Computed values

With r2SCAN, we obtain for Y4Zr3O12 in P-1 a bulk modulus B$_{0}$ of 169 GPa.

With PBE0, we obtain for orthorhombic PbFeO(BO$_{3}$) in Pnma a bulk modulus B$_{0}$ of 67 GPa.

Calculations on monoclinic ZnFe$_{3}$(P$_{2}$O$_{7}$)$_{2}$ in P2$_{1}$/c with r2SCAN+U yield a bulk modulus B$_{0}$ of 109 GPa.

Experiment gives InNbO4 (P2/c) a bulk modulus of 179 GPa (wolframite). With HSE06+D3, we obtain for InNbO4 in P2/c a bulk modulus B$_{0}$ of 192 GPa.

Calculations on Nb3Fe8Zn in R3m with r2SCAN yield a bulk modulus B$_{0}$ of 157 GPa.

With r2SCAN+rVV10, we obtain for monoclinic C$_{14}$H$_{6}$CaCuN$_{2}$O$_{8}$ in P2$_{1}$/c a bulk modulus B$_{0}$ of 27 GPa.

With r2SCAN, we obtain for monoclinic VFe$_{6}$Al$_{5}$ in P2/m a bulk modulus B$_{0}$ of 115 GPa.

With r2SCAN, we obtain for orthorhombic HfIrSi in Pnma a bulk modulus B$_{0}$ of 228 GPa.